Compound, Space group, Method, ΔEf [eV/atom]
Y₂AsBi, P4/nmm, PBEsol, -0.8